Ge2In2S5 (P-3m1) by rVV10 -> cell volume V 204.8 Å³, number of atoms in the cell 9
Zn₂Hg₃Te₅ (I4̄m2, no. 119) by PET-OMat-S+D3(BJ) (machine-learned potential) -> cell volume V 644.5 Å³, number of formula units Z 2